Computed values

Q: What does r2SCAN+rVV10 give for cubic Na(100)/cubic TaIr₃(100)?
A: The interfacial work of separation is 1.95 J/m2, the shortest film–substrate distance is 2.86 Å and the interfacial contact potential is -2.33 eV.

Task: estimate the r2SCAN+rVV10 result for trigonal Ge₂As₂Te₅(0001)/cubic BaSnO₃(100).
Answer: interfacial work of separation 0.480 J/m2, shortest film–substrate distance 3.10 Å and interface dipole Δ -0.616 eV

Q: What does r2SCAN+rVV10 give for F-43m InSb(111)A on R-3m Sr3V2O8(0001)?
A: The interfacial work of separation is 0.66 J/m2 and the shortest film–substrate distance is 2.32 Å.

Task: estimate the r2SCAN+rVV10 result for rhombohedral Bi(011̄2)/tetragonal TiAlN₂(001) [rock salt (100)].
Answer: interfacial work of separation 1.25 J/m2, shortest film–substrate distance 3.04 Å and interfacial contact potential 2.47 eV

Q: What does r2SCAN+rVV10 give for cubic HoRh(110)/cubic SrTe(100), coincidence cell 2 (remark: this method failed a lab check: work of separation)?
A: The interfacial work of separation is 1.11 J/m2.

Task: estimate the r2SCAN+rVV10 result for orthorhombic PtSi(100)/orthorhombic Sr₂Si(010) (remark: this method failed a lab check: work of separation).
Answer: interfacial work of separation 2.37 J/m2

Q: What does r2SCAN+rVV10 give for cubic LaRh₂(111)/cubic Au(111), coincidence cell 2?
A: The interfacial work of separation is 2.72 J/m2, the shortest film–substrate distance is 2.68 Å and the interfacial contact potential is -2.18 eV.

Q: What does r2SCAN+rVV10 give for R-3m Bi4Se3(0001) on Cmcm ZrSi2(010), fit 3?
A: The interfacial work of separation is 1.90 J/m2, the shortest film–substrate distance is 2.63 Å and the interfacial contact potential is 1.74 eV.

Q: What does r2SCAN+rVV10 give for I41md NbAs(101) on P63mc BeO(11-20) (remark: this method failed a lab check: work of separation)?
A: The interfacial work of separation is 0.59 J/m2.

Q: What does r2SCAN+rVV10 give for rhombohedral BaTiO₃(112̄0)/tetragonal AlInAs₂(100) [zincblende (110)]?
A: The interfacial work of separation is 1.57 J/m2, the shortest film–substrate distance is 1.82 Å and the interface dipole Δ is -2.47 eV.

Q: What does r2SCAN+rVV10 give for P63/mcm Nb5N6(0001) on I4/mmm WSi2(110)?
A: The interfacial work of separation is 2.42 J/m2, the shortest film–substrate distance is 2.76 Å and the interfacial contact potential is -0.820 eV.

Task: estimate the r2SCAN+rVV10 result for Fm-3m Ca(110) on R-3m KErTe2(10-14) (remark: this method failed a lab check: work of separation).
Answer: interfacial work of separation 0.54 J/m2